We ran r²SCAN on AgInCr₂O₈·2H₂O [P1̄] and found that its calculated least direct gap is 1.62 eV.
When Ba2CoIr3O12 [C2/m] is calculated with r2SCAN+U, the elastic constant (C11) is 213 GPa, the elastic constant (C23) is 75.6 GPa and the elastic constant (C33) is 204 GPa.
When a substitutional phosphorus impurity at the oxygen site (site 4 of 4) in K₆CuSi₂O₈ [P1̄] (1 out of 16) is calculated with r²SCAN, the largest spin moment on one atom is 0.611 μB.
When HfZrNi₂Cu₂Al₂ [P4̄m2] is calculated with r²SCAN, the permittivity at 633 nm (ε1) is 2.1 and the permittivity at 633 nm (ε2) is 13.